When monoclinic RuScSr2O6 [#14] is calculated with r²SCAN, the volume of the conventional unit cell (20 atoms) is 253.0 Å³.
When hexagonal RbB4CN3 [#194] is calculated with r²SCAN, the unit-cell volume (18 atoms) is 255.8 Å³ and the volume per atom is 14.21 Å³.
When cubic AlGaSb2 [#216] is calculated with PET-OMat-S (machine-learned potential), the unit cell volume is 1929 Å³ and the number of formula units Z is 16.
When CdGeN2 [P3m1] is calculated with PBEsol, the cell volume is 53.65 Å³ and the number of atoms in the cell is 4.
We ran r2SCAN+U on beta-V2Cu3O8 and found that its unit cell volume is 298.2 Å³ and its number of atoms in the cell is 26.
When orthorhombic PbAgCs2Br3Cl3 [#42] is calculated with HSE06, the unit cell volume is 1351 Å³, the number of formula units Z is 4 and the volume per atom is 33.78 Å³.
When monoclinic Bi2HfBaO8 [#12] is calculated with r²SCAN, the unit cell volume (24 atoms) is 381.1 Å³ and the volume per atom is 15.88 Å³.
We ran r²SCAN on rhombohedral KGeAs [#160] and found that its cell volume V (hexagonal axes) is 246.2 Å³, its number of atoms in the cell is 9 and its volume per atom is 27.36 Å³.
We ran LDA on rhombohedral Pb2AgLiCl6 [#146] and found that its volume of the unit cell (hexagonal axes) is 721.1 Å³, its number of formula units Z is 3 and its volume per atom is 24.04 Å³.
We ran r²SCAN on Nb2CN [P63/mmc] and found that its cell volume is 89.60 Å³ and its number of atoms in the cell is 8.
We ran r²SCAN on monoclinic RuNiTa [#8] and found that its volume of the unit cell (12 atoms) is 167.6 Å³.
We ran PBEsol on cubic Pb4Cr [#229] (remark: not the ground state) and found that its conventional cell volume is 283.7 Å³, its number of atoms in the cell is 10 and its volume per atom is 28.37 Å³.